Simulation summary

[r²SCAN] Ga₄Nb₂Ti (No. 139): conventional cell volume (Z = 2) = 232.8 Å³
[r²SCAN+U+rVV10] CrAg₅Br₈ (No. 65): volume of the conventional unit cell = 726.6 Å³, number of atoms in the cell = 28